Ga4Al2PBi2Sb3 (space group No. 1)
functional: r²SCAN
unit cell volume (12 atoms): 340.1 Å³

ZnLi2Si (space group No. 194)
functional: r²SCAN+rVV10
cell volume V: 123.8 Å³
number of atoms in the cell: 8

AlSr3O (space group No. 221)
functional: TM
unit cell volume (Z = 1): 136.4 Å³

Ru4Co2Ge2Si (space group No. 38)
functional: optPBE-vdW
conventional cell volume (Z = 2): 242.3 Å³

Al6NiCoRu (space group No. 156)
functional: GGA-PBEsol
unit-cell volume: 137.8 Å³
number of formula units Z: 1

bcc vanadium metal
functional: optB88-vdW
volume of the conventional unit cell (2 atoms): 26.56 Å³

B1 zinc monoselenide
functional: LDA
unit cell volume: 144.9 Å³
number of formula units Z: 4

V2NbTaN4 (space group No. 25)
functional: LDA
unit cell volume: 76.00 Å³
number of formula units Z: 1
volume per atom: 9.500 Å³

Al2CoCu (space group P4/mmm)
functional: GGA-PBEsol
unit cell volume (Z = 1): 48.22 Å³

Sm2NiGeRu2O12 (space group No. 149)
functional: r²SCAN+rVV10
unit cell volume: 216.9 Å³
number of atoms in the cell: 18

RuCr3Tb2 (space group No. 40)
functional: GGA-PBE
unit cell volume (24 atoms): 427.0 Å³

NaHoO2 (space group R3m)
functional: r²SCAN
volume of the unit cell (hexagonal axes, 12 atoms): 167.9 Å³

HgMn3S2Se2 (space group No. 160)
functional: SevenNet-0 (machine-learned potential)
volume of the unit cell (hexagonal axes, Z = 3): 611.7 Å³

Dy2Co2Sn (space group Immm)
functional: r²SCAN
volume of the conventional unit cell (Z = 2): 198.5 Å³
volume per atom: 19.85 Å³

Ti2Si (space group No. 140)
functional: r²SCAN
volume of the conventional unit cell: 185.1 Å³
number of formula units Z: 4

silver indium disulfide (space group No. 25)
functional: PET-OMAD-S (machine-learned potential)
cell volume V: 95.40 Å³
number of formula units Z: 1

Pb2STe (space group C2)
functional: GGA-PBEsol
cell volume: 708.2 Å³
number of formula units Z: 6
volume per atom: 29.51 Å³

Zr8N7 (space group C2/m)
functional: r²SCAN
unit cell volume (Z = 2): 386.7 Å³
volume per atom: 12.89 Å³

RuCoNiSi6 (space group P3m1)
functional: PET-OMat-S (machine-learned potential)
volume of the conventional unit cell: 124.1 Å³
number of atoms in the cell: 9

Ge13Si3 (space group No. 8)
functional: Tersoff (force field)
unit cell volume: 707.4 Å³
number of formula units Z: 2

GaRhNa (space group No. 129)
functional: GGA-PBEsol
conventional cell volume (Z = 2): 122.1 Å³

WNbO5 (space group No. 15)
functional: r²SCAN+U
unit cell volume: 343.0 Å³
number of formula units Z: 4

ZrHfSiO6 (space group No. 156)
functional: SevenNet-0 (machine-learned potential)
cell volume V (9 atoms): 91.05 Å³

RhTa (space group No. 65)
functional: SOGGA
conventional cell volume: 123.0 Å³
number of atoms in the cell: 8